Compound	Space group	Method	Result	measured
AlCr$_2$B$_2$ MAB phase	-	DFT-r2SCAN	energy above the hull (EAH) 0.0 meV atom⁻¹; E$_{coh}$ 4.98 eV per atom; density ρ 5.40 g/cm3	-
monoclinic NpPbNa$_2$Cl$_8$	No. 10	r2SCAN+rVV10	energy above the hull (EAH) 65 meV atom⁻¹; E$_{coh}$ 3.67 eV per atom; density ρ 3.76 g/cm3; formation energy with SOC -1.931 eV per atom	-
monoclinic CdAs$_2$	No. 14	r2SCAN+rVV10	energy above the hull (EAH) 24 meV atom⁻¹; E$_{coh}$ 2.59 eV per atom; density ρ 5.37 g/cm3	CdAs2 (tetragonal, I4122): density 5.88 g/cm³
Fe2(TeO3)Cl2	P21/m	r2SCAN+U+rVV10	energy above the hull (EAH) 5 meV atom⁻¹; density ρ 4.40 g/cm3; formation energy with SOC -1.310 eV per atom	-
tetragonal PuNaCl$_4$	No. 123	r2SCAN+rVV10	energy above the hull (EAH) 37 meV atom⁻¹; E$_{coh}$ 4.04 eV per atom; density ρ 4.55 g/cm3	-
trigonal Zn$_2$AlSbO$_{12}$H$_{12}$	No. 147	r2SCAN+rVV10	energy above the hull (EAH) 4 meV atom⁻¹; E$_{coh}$ 4.02 eV per atom; density ρ 3.31 g/cm3; formation energy with SOC -1.440 eV per atom	-
orthorhombic ScCdCsF$_6$	No. 74	DFT-r2SCAN	energy above the hull (EAH) 20 meV atom⁻¹; E$_{coh}$ 4.64 eV per atom; density ρ 4.02 g/cm3	-
Cs2NaScBi2	Ibam	r2SCAN+rVV10	energy above the hull (EAH) 0.0 meV atom⁻¹; E$_{coh}$ 2.73 eV per atom; density ρ 5.15 g/cm3; formation energy with SOC -0.719 eV per atom	-
Na2WMoO6	P21/c	r2SCAN+U	energy above the hull (EAH) 28 meV atom⁻¹; density ρ 6.11 g/cm3	-
monoclinic Ba$_3$Sb	No. 11	r2SCAN+rVV10	energy above the hull (EAH) 100 meV atom⁻¹; E$_{coh}$ 3.11 eV per atom; density ρ 4.07 g/cm3; formation energy with SOC -0.743 eV per atom	-
monoclinic MoB$_2$O$_6$	No. 5	DFT-r2SCAN	energy above the hull (EAH) 71 meV atom⁻¹; E$_{coh}$ 6.16 eV per atom; density ρ 3.65 g/cm3	-
CuCdZnF6	P-31c	DFT-r2SCAN	energy above the hull (EAH) 42 meV atom⁻¹; E$_{coh}$ 3.57 eV per atom; density ρ 5.18 g/cm3	-
monoclinic ZrSe$_2$S	No. 11	r2SCAN+rVV10	energy above the hull (EAH) 40 meV atom⁻¹; E$_{coh}$ 4.91 eV per atom; density ρ 5.08 g/cm3	-
AgCu2SiF8	P-1	DFT-r2SCAN	energy above the hull (EAH) 78 meV atom⁻¹; E$_{coh}$ 4.11 eV per atom; density ρ 4.68 g/cm3	-
triclinic C$_{10}$H$_{12}$O$_8$	No. 2	r2SCAN+rVV10	energy above the hull (EAH) 253 meV atom⁻¹; E$_{coh}$ 4.79 eV per atom; density ρ 1.56 g/cm3	-
monoclinic WBa$_3$O$_6$	No. 14	DFT-r2SCAN	energy above the hull (EAH) 27 meV atom⁻¹; E$_{coh}$ 6.03 eV per atom; density ρ 6.77 g/cm3; formation energy with SOC -2.908 eV per atom	-